[r²SCAN+rVV10] monoclinic Al2Cu2Se3S (space group C2, no. 5): net moment = 0.00 μB/formula unit
[r²SCAN] α-GeTe: net moment = 0.00 μB/formula unit
[HSE06] triclinic Sc6La17CaO36 (space group P1, no. 1) (remark: the magnetic order is undecided): net moment = 1.00 μB/formula unit
[PBE] tetragonal CuW2Ti (space group P4/nmm, no. 129): net moment = 0.00 μB/formula unit
[r²SCAN+rVV10] cubic GdNaCs2At6 (space group Fm-3m, no. 225): net moment = 7.0 μB/formula unit
[r²SCAN+rVV10] triclinic Si3As4O12 (space group P1, no. 1): net moment = 0.00 μB/formula unit
[HSE06] triclinic Cr2MnTe4 (space group P-1, no. 2): net moment = 0.00 μB/formula unit
[r²SCAN+rVV10] NiSnO2(OH)2 (space group P21/c): net moment = 0.00 μB/formula unit
[r²SCAN] orthorhombic Os3V2Ta3 (space group Pmm2, no. 25): net moment = 0.00 μB/formula unit
[r²SCAN] orthorhombic AmLiO2 (space group Pnma, no. 62): net moment = 6.0 μB/formula unit
[LDA+U] Cs2FeF5 (space group P4/mmm): net moment = 0.00 μB/formula unit
[HSE06] Cu2AlBS4 (space group I-4): net moment = 0.00 μB/formula unit